Calculated properties

At the DFT-PBEsol level, potarite (PdHg) in P4/mmm shows a unit cell volume of 34.14 Å³ and a number of atoms in the cell of 2.
At the DFT-PBEsol level, PdNiGeSi in P2$_{1}$ shows a unit cell volume of 111.4 Å³, a number of formula units Z of 2 and a volume per atom of 13.92 Å³.
According to DFT-PBE, Li2AgAs in Cmcm has a volume of the unit cell of 287.3 Å³ and a number of formula units Z of 4.
According to MACE-MPA-0 (machine-learned potential), KCu$_{2}$AsO$_{4}$ in I222 has a volume of the unit cell of 247.6 Å³ and a number of formula units Z of 2.
At the DFT-PBEsol level, Zr8Rh in I4/mmm shows a unit cell volume (Z = 2) of 373.6 Å³.
According to r2SCAN+U+rVV10, Sr$_{7}$Cr$_{2}$H$_{2}$O$_{9}$ in Immm has a conventional cell volume of 560.4 Å³ and a number of formula units Z of 2.
At the WC level, GaAl$_{2}$Sb$_{3}$ in P3m1 shows a unit cell volume (12 atoms) of 353.6 Å³ and a volume per atom of 29.46 Å³.
At the DFT (r2SCAN) level, Ag2TeI4 in I4/m shows a unit cell volume (Z = 2) of 522.5 Å³.
At the LAK level, InAl$_{2}$As$_{3}$ in P3m1 shows a volume of the conventional unit cell (Z = 1) of 153.3 Å³.
At the DFT (r2SCAN) level, Li5Nd4LuSe2S8 in P-1 shows a volume of the conventional unit cell of 445.2 Å³, a number of formula units Z of 1 and a volume per atom of 22.26 Å³.
At the hybrid DFT (HSE06) level, BaSrSi in F-43m shows a unit cell volume (Z = 4) of 481.2 Å³.
At the DFT (LDA) level, FrYO$_{2}$ in P6$_{3}$/mmc shows a unit cell volume of 145.0 Å³, a number of formula units Z of 2 and a volume per atom of 18.13 Å³.
According to DFT-PBEsol, Hf$_{4}$InGeN$_{2}$ in P-6m2 has a cell volume V of 125.3 Å³ and a number of formula units Z of 1.
According to PET-MAD-S 1.6 (machine-learned potential), ordered In$_{0.5}$Ga$_{0.5}$N in R-3m has a volume of the conventional unit cell (hexagonal axes) of 131.8 Å³, a number of atoms in the cell of 12 and a volume per atom of 10.98 Å³.
At the DFT (r2SCAN) level, VCr$_{3}$Mo$_{2}$Ge$_{2}$ in C2 shows a volume of the unit cell (16 atoms) of 210.0 Å³.
At the DFT-PBEsol level, InAlP2 in R3m shows a cell volume V (hexagonal axes) of 548.0 Å³, a number of formula units Z of 6 and a volume per atom of 22.83 Å³.
According to DFT-PBE, Hg3O2Cl2 in P21/c has a cell volume (Z = 2) of 293.4 Å³ and a volume per atom of 20.96 Å³.
At the RPBE level, HfPtSn in F-43m shows a unit-cell volume (12 atoms) of 265.6 Å³.
At the r2SCAN+rVV10 level, ordered PbS$_{0.5}$Se$_{0.5}$ in I4$_{1}$/amd shows a volume of the unit cell of 441.8 Å³ and a number of atoms in the cell of 16.
At the MACE-MPA-0 (machine-learned potential) level, BeCuAgGeTe$_{4}$ in I-4 shows a unit cell volume of 448.6 Å³, a number of formula units Z of 2 and a volume per atom of 28.04 Å³.
At the GFN1-xTB (tight binding) level, SnGe$_{5}$ in P2$_{1}$/m shows a unit cell volume of 306.1 Å³, a number of atoms in the cell of 12 and a volume per atom of 25.51 Å³.
According to AM05, BaVF$_{6}$ in R-3m has a unit cell volume (hexagonal axes) of 340.0 Å³ and a number of formula units Z of 3.
According to MACE-MPA-0 (machine-learned potential), Ta$_{2}$WC$_{3}$ in I4/mmm has a unit cell volume (12 atoms) of 131.3 Å³ and a volume per atom of 10.94 Å³.
According to r2SCAN+rVV10, (H3O)LiSO4 in R3 has a volume of the conventional unit cell (hexagonal axes, 30 atoms) of 308.1 Å³ and a volume per atom of 10.27 Å³.